First-principles data

Formula, Space group, Method, Remark, Result
CuZn2AlTe4, I-42m, r2SCAN+D4, -, cell volume 442.0 Å³; number of atoms in the cell 16
SrAu₂Hg, "Fm-3m, no. 225", r²SCAN, -, cell volume (Z = 4) 383.4 Å³
Pt₃Zn₃AlSn, "Amm2, no. 38", GGA-PBE, -, cell volume 255.8 Å³; number of formula units Z 2; volume per atom 15.98 Å³
Ni₆In₅Sn, "R32, no. 155", r²SCAN, -, "cell volume (hexagonal axes, 36 atoms) 621.3 Å³; volume per atom 17.26 Å³"
CaCrF₆, "R-3m, no. 166", GGA-PBEsol, -, cell volume (hexagonal axes) 276.5 Å³; number of atoms in the cell 24
Tl₂U₃Se₆, "C2/m, no. 12", r2SCAN+rVV10, -, cell volume (Z = 2) 699.2 Å³
Ti₄NbN₅, "R-3m, no. 166", r²SCAN, -, cell volume (hexagonal axes) 582.6 Å³; number of atoms in the cell 60
MnCu₂P₂, "P-4m2, no. 115", r²SCAN, -, cell volume (5 atoms) 80.30 Å³
CoInGaO₄, "R3m, no. 160", r2SCAN+U, -, "cell volume (hexagonal axes, Z = 3) 245.5 Å³; volume per atom 11.69 Å³"
ZrP₂O₆F₂, "P-3m1, no. 164", r2SCAN+D3(BJ), -, cell volume 147.2 Å³; number of formula units Z 1; volume per atom 13.38 Å³
Pt₃CuAl₃, "R3m, no. 160", r²SCAN, -, "cell volume (hexagonal axes, 21 atoms) 307.9 Å³"
CuSn, "R-3m, no. 166", PBE+SOC, -, cell volume (hexagonal axes) 116.4 Å³; number of atoms in the cell 6; volume per atom 19.40 Å³
ThAl2, P6/mmm, r²SCAN, -, cell volume (3 atoms) 70.35 Å³
Hf8CuRuRh2, I4/mmm, PET-MAD-S 1.6 (machine-learned potential), -, cell volume 447.2 Å³; number of atoms in the cell 24; volume per atom 18.63 Å³
AuInSSe, "P4mm, no. 99", GGA-PBEsol, -, cell volume 165.1 Å³; number of formula units Z 2
Sr₂La₂O₅, "Cmce, no. 64", HSE, -, cell volume (36 atoms) 571.3 Å³
TaMoRuPt, "Pmmm, no. 47", OFR2, -, cell volume 60.70 Å³; number of formula units Z 1
ordered Ga₀.₅Al₀.₅As₀.₇₅Sb₀.₂₅, "Pm, no. 6", GFN1-xTB (tight binding), -, cell volume (8 atoms) 190.9 Å³; volume per atom 23.86 Å³
Zr₅NbB₅, "C2/m, no. 12", GGA-PBEsol, -, cell volume (Z = 2) 328.2 Å³
GaAl6P7, I-4m2, LDA, -, cell volume 562.6 Å³; number of atoms in the cell 28
InGa₅Te₃Se₃, "Cm, no. 8", HSE06+D3, -, cell volume (Z = 2) 694.8 Å³
Ca₂YS₃, "P-3m1, no. 164", AM05, -, cell volume 130.1 Å³; number of formula units Z 1
La₆As₂SbBi₂P, "C2/m, no. 12", GGA-PBEsol, -, cell volume 747.1 Å³; number of formula units Z 2
Cd2SiMoO7, Cm, GGA-PBEsol, -, cell volume (Z = 2) 302.1 Å³
NaNO₂, "C2, no. 5", HSE, doubtful: it relaxed to a cell whose proportions differ from the given one's by over 8%, cell volume (Z = 2) 109.3 Å³
CsLaTe₂, "Cmcm, no. 63", r2SCAN+rVV10, -, cell volume 669.6 Å³; number of formula units Z 4
Co₂NiSb₆, "P-31m, no. 162", r²SCAN, -, cell volume (9 atoms) 187.1 Å³; volume per atom 20.79 Å³
Zr₄TiZn, "P4/mmm, no. 123", HSE, -, cell volume (Z = 1) 125.6 Å³; volume per atom 20.93 Å³
FeNi₄, "I4/m, no. 87", r²SCAN, -, cell volume 107.8 Å³; number of atoms in the cell 10
Pb₄SSe₂Te, "I-42m, no. 121", TM, -, cell volume 639.7 Å³; number of formula units Z 2
Ga2PAs, Pmn21, GFN1-xTB (tight binding), -, cell volume (8 atoms) 185.6 Å³; volume per atom 23.20 Å³
Hg5S3Se2, R3m, PET-MAD-S 1.6 (machine-learned potential), -, "cell volume (hexagonal axes, 30 atoms) 826.9 Å³; volume per atom 27.56 Å³"